Simulation summary

OZn was studied in revPBE+D3, where its volume of the unit cell equals 48.32 Å³ and its number of atoms in the cell equals 4.
Within optPBE-vdW, orthorhombic AsB2N (space group Pmn21, #31) is found to have a volume of the unit cell of 78.57 Å³, a number of formula units Z of 2 and a volume per atom of 9.821 Å³.
Within r2SCAN+rVV10, rhombohedral Cd3O4Zn (space group R-3m, #166) is found to have a volume of the unit cell (hexagonal axes) of 288.7 Å³ and a number of formula units Z of 3.
monoclinic Nb2O10TaV (space group Pm, #6) was studied in PBE+U, where its volume of the unit cell equals 193.4 Å³ and its number of atoms in the cell equals 14.
monoclinic CdMgO8Zn6 (space group Cm, #8) was studied in r²SCAN, where its volume of the unit cell equals 393.7 Å³, its number of atoms in the cell equals 32 and its volume per atom equals 12.30 Å³.
Y4Sc2WO12 (space group P1) was studied in PET-MAD-S 1.6 (machine-learned potential), where its volume of the unit cell (Z = 1) equals 243.5 Å³.
Within r²SCAN, Mg2ZrAu3 (space group P4/mmm) is found to have a volume of the unit cell of 109.6 Å³ and a number of formula units Z of 1.
ScGa3O6 (space group P21/m) was studied in r²SCAN, where its volume of the unit cell (20 atoms) equals 222.6 Å³.
orthorhombic MgNi6Sc5 (space group Immm, #71) was studied in HSE06, where its volume of the unit cell (24 atoms) equals 370.3 Å³.
tetragonal GaGeKSe4 (space group I-4, #82) was studied in HISS, where its volume of the unit cell (14 atoms) equals 415.8 Å³.
Within PBE, tetragonal SSn5Te4 (space group I4/mmm, #139) is found to have a volume of the unit cell of 628.5 Å³ and a number of formula units Z of 2.
Within r²SCAN, orthorhombic Al3CoCu2Sc2Zr (space group Amm2, #38) is found to have a volume of the unit cell (Z = 2) of 293.4 Å³.
trigonal Ba3CdO9Ta2 (space group P-3m1, #164) was studied in r²SCAN, where its volume of the unit cell equals 218.2 Å³ and its number of formula units Z equals 1.
Within r²SCAN, tetragonal Mn2NNi2 (space group P4/mmm, #123) is found to have a volume of the unit cell of 55.45 Å³ and a number of atoms in the cell of 5.
Within PBEsol, tetragonal MoNiTi2 (space group P4/mmm, #123) is found to have a volume of the unit cell (Z = 1) of 56.97 Å³.
Within r²SCAN, B2 PuRu is found to have a volume of the unit cell (Z = 1) of 39.20 Å³ and a volume per atom of 19.60 Å³.
Within PET-OMat-S (machine-learned potential), hexagonal GeHfNi (space group P63mc, #186) is found to have a volume of the unit cell of 94.40 Å³, a number of atoms in the cell of 6 and a volume per atom of 15.73 Å³.
monoclinic Ba2GeO2Te2 (space group P21/m, #11) was studied in PET-OMAD-S (machine-learned potential), where its volume of the unit cell equals 354.4 Å³ and its number of formula units Z equals 2.
Within SevenNet-0 (machine-learned potential), monoclinic CrN2Ta2W (space group P21/m, #11) is found to have a volume of the unit cell of 142.8 Å³ and a number of formula units Z of 2.
Within PBEsol, zinc blende NW is found to have a volume of the unit cell (Z = 4) of 99.07 Å³.
tetragonal Ba2I2MgS2 (space group I4/mmm, #139) was studied in PBEsol, where its volume of the unit cell equals 429.1 Å³ and its number of atoms in the cell equals 14.
Within PET-OMat-S (machine-learned potential), rhombohedral InRbS2 (space group R-3m, #166) is found to have a volume of the unit cell (hexagonal axes, Z = 3) of 313.3 Å³.
orthorhombic MoN3Sc (space group Ama2, #40) was studied in HSE06, where its volume of the unit cell (20 atoms) equals 259.3 Å³.
Within BLYP, tetragonal PdS is found to have a volume of the unit cell of 302.2 Å³ and a number of atoms in the cell of 16.